We ran r²SCAN+U on monoclinic iron chromium oxide Fe₂CrO₅ (C2/c, monoclinic) and found that its largest spin magnetic moment in an atom-centered sphere is 3.87 μB and its stabilization energy of the best altermagnetic state over the best competing magnetic state is -10 meV per magnetic atom.
When Gd3BiRh4O14 (R-3m) is calculated with r2SCAN, the ωp is 1.33 eV, the rms band velocity at the Fermi level is 1.99 ×10⁵ m/s, the figure of merit ρ0λ is 59.5 ×10⁻¹⁶ Ω m², the minimum plasma frequency is 1.15 eV, the largest principal plasma frequency is 1.40 eV and the best-axis ρλ is 53.0 ×10⁻¹⁶ Ω m².